Simulation summary

AlBaO8P2 (#164) was studied in SCAN+rVV10, where its ΔH_f equals -2.88 eV atom⁻¹.
ordered InAs0.5P0.5 (#129) (2 + 2 superlattice) was studied in PBEsol, where its ΔH_f equals -0.04 eV atom⁻¹.
Ruddlesden–Popper Ba3O7Sn2 was studied in r2SCAN, where its ΔH_f equals -2.55 eV atom⁻¹.
Within r2SCAN, IrPd2Zn5 (#139) is found to have a ΔH_f of -0.40 eV atom⁻¹.
Within r2SCAN+U, Cs2KO12Pu3 (#166) is found to have a ΔH_f of -2.33 eV atom⁻¹.
Within r2SCAN, ordered ZnSi0.25Ge0.75As2 (#5) is found to have a ΔH_f of -0.20 eV atom⁻¹.
Within r2SCAN, Al4Gd2Ge2Ir (#139) is found to have a ΔH_f of -0.84 eV atom⁻¹.
Within r2SCAN, Hf5Ir3 (#178) is found to have a ΔH_f of -0.87 eV atom⁻¹.